DFT results

r2SCAN+rVV10 gives the As2Te3(201)/SnO2(100) interface a W_sep of 0.290 J/m2, a minimum distance across the interface d_min of 3.02 Å and an interface dipole potential step ΔV of -1.24 eV. r2SCAN+rVV10 predicts that the LaZn(100)/SrO(100) interface (remark: this method failed a lab check: work of separation) has a W_sep of 1.43 J/m2. r2SCAN+rVV10 gives the Ni3S2(21-31)/Si2N2O(110) interface (remark: this method failed a lab check: work of separation) a W_sep of 0.697 J/m2. r2SCAN+rVV10 predicts that the WSe2(0001)/ZnSnAs2(101) interface has a W_sep of 0.21 J/m2, a minimum distance across the interface d_min of 3.17 Å and an interface dipole potential step ΔV of -0.07 eV. r2SCAN+rVV10 predicts that Au(111)/V2C(110) has a W_sep of 3.08 J/m2, a work of adhesion W_ad (at most 2γ_metal) of 2.45 J/m2, an equilibrium wetting angle θ_eq of 0 deg and an interlayer distance at the interface of 1.80 Å. r2SCAN+rVV10 gives the TmAu(110)/Ta2Te3(20-1) interface a W_sep of 1.30 J/m2, a minimum distance across the interface d_min of 2.76 Å and a work function difference (TmAu minus Ta2Te3) of -1.30 eV. r2SCAN+rVV10 gives the 1T'-MoTe2(001)/cubic CdSe(110) interface (remark: this method failed a lab check: work of separation) a W_sep of 0.23 J/m2. r2SCAN+rVV10 gives the rhombohedral LaAlO3(11-20)/MgTe2O5(001) interface a W_sep of 0.384 J/m2, a minimum distance across the interface d_min of 2.78 Å and an interface dipole potential step ΔV of 0.880 eV. r2SCAN+rVV10 gives the MgCl2(0001)/SrO(100) interface a W_sep of 0.234 J/m2, a minimum distance across the interface d_min of 3.31 Å and an interface dipole potential step ΔV of -0.232 eV. r2SCAN+rVV10 predicts that the cubic GeTe(111)/BiF3(100) interface has a W_sep of 0.48 J/m2, a minimum distance across the interface d_min of 2.21 Å and an interface dipole potential step ΔV of 0.63 eV. r2SCAN+rVV10 predicts that the hexagonal CdSe(10-10)/ZnV2O6(10-1) interface has a W_sep of 0.39 J/m2, a minimum distance across the interface d_min of 2.40 Å and an interface dipole potential step ΔV of 0.21 eV. r2SCAN+rVV10 gives the CdSiAs2(101)/ZnSnP2(101) interface, coincidence cell 2 a W_sep of 1.73 J/m2, a closest atomic contact across the interface of 2.27 Å and an interfacial dipole shift of -0.29 eV. r2SCAN+rVV10 gives the Ge(110)/AlP(110) interface a W_sep of 2.26 J/m2 and a closest atomic contact across the interface of 2.36 Å. r2SCAN+rVV10 gives P213 PtAl(110) on Pm-3m Ca3PN(110) (remark: this method failed a lab check: work of separation) a W_sep of 2.74 J/m2. r2SCAN+rVV10 gives P-6m2 WN(0001) on R-3 Pd20Te7(10-11) a W_sep of 4.46 J/m2, a minimum distance across the interface d_min of 2.63 Å and a work function difference (WN minus Pd20Te7) of 0.427 eV. r2SCAN+rVV10 predicts that the MgB2(10-10)/Mo5Si3(110) interface has a W_sep of 4.76 J/m2, a minimum distance across the interface d_min of 2.05 Å and a work function difference (MgB2 minus Mo5Si3) of 0.24 eV. r2SCAN+rVV10 gives the LaSb5O12(10-14)/NaBr(110) interface a W_sep of 0.601 J/m2 and a minimum distance across the interface d_min of 2.23 Å. r2SCAN+rVV10 gives the BeS(110)/cubic CdSe(110) interface a W_sep of 0.32 J/m2, a minimum distance across the interface d_min of 2.27 Å and an interface dipole potential step ΔV of 0.27 eV. r2SCAN+rVV10 gives Cm InGa3N4(010) [wurtzite (11-20)] on I4/mmm Sr4As2O(001) a W_sep of 1.15 J/m2, a minimum distance across the interface d_min of 2.46 Å and an interface dipole potential step ΔV of 1.09 eV. r2SCAN+rVV10 predicts that the LaMg2(111)/MoSe2(0001) interface (remark: this method failed a lab check: work of separation) has a W_sep of 0.99 J/m2. r2SCAN+rVV10 predicts that the Ir(100)/CaMnO3(010) interface (remark: this method failed a lab check: work of separation) has a W_sep of 2.84 J/m2. r2SCAN+rVV10 predicts that the Dy(10-10)/Ba2ZrO4(001) interface (remark: this method failed a lab check: work of separation) has a W_sep of 1.27 J/m2. r2SCAN+rVV10 gives the AlF3(0001)/ilmenite-type CaSnO3(0001) interface a W_sep of 0.308 J/m2, a minimum distance across the interface d_min of 2.39 Å and an interface dipole potential step ΔV of 0.609 eV. r2SCAN+rVV10 predicts that Fm-3m Au(111) on Fm-3m ThN(100) has a W_sep of 2.69 J/m2, a minimum distance across the interface d_min of 3.08 Å and a work function difference (Au minus ThN) of 2.85 eV. r2SCAN+rVV10 gives Fm-3m TiN(100) on I4/mmm HfH2(101) a W_sep of 2.02 J/m2, a minimum distance across the interface d_min of 1.98 Å and a work function difference (TiN minus HfH2) of -0.994 eV. r2SCAN+rVV10 gives AgMg(110) on CaF2(110) (fluorite structure) (remark: this method failed a lab check: a work of adhesion's change between two substrates) a W_sep of 0.58 J/m2, a work of adhesion W_ad (at most 2γ_metal) of 0.58 J/m2 and an equilibrium wetting angle θ_eq of 118 deg. r2SCAN+rVV10 gives I4/mmm WSi2(110) on Pnma Ni2Ge(101) a W_sep of 3.68 J/m2, a minimum distance across the interface d_min of 2.20 Å and a work function difference (WSi2 minus Ni2Ge) of -0.533 eV. r2SCAN+rVV10 gives P4/mmm TiAl(001) on Ia-3 Lu2O3(100) (remark: this method failed a lab check: work of separation) a W_sep of 1.99 J/m2. r2SCAN+rVV10 predicts that the AlN(10-10)/Ba3Nb2O8(0001) interface has a W_sep of 1.92 J/m2, a minimum distance across the interface d_min of 1.93 Å and an interface dipole potential step ΔV of 5.04 eV. r2SCAN+rVV10 gives the V(110)/Ba2SnO4(001) interface, coincidence cell 2 (remark: this method failed a lab check: work of separation) a W_sep of 1.15 J/m2. r2SCAN+rVV10 gives the hexagonal C(0001)/Cu6Sn5(110) interface a W_sep of 0.39 J/m2, a minimum distance across the interface d_min of 2.35 Å and a work function difference (C minus Cu6Sn5) of -0.01 eV. r2SCAN+rVV10 predicts that F-43m InP(110) on I4/mmm Ba2ZrS4(001) has a W_sep of 0.484 J/m2, a minimum distance across the interface d_min of 2.58 Å and an interface dipole potential step ΔV of 1.51 eV.